Calculations on RuO3 (P21) with HSE06+D3 yield a volume of 14.0 Å³/atom. Calculations on Ra3PbO4 (C2/m) with DFT (r2SCAN) yield a volume of 22.7 Å³/atom.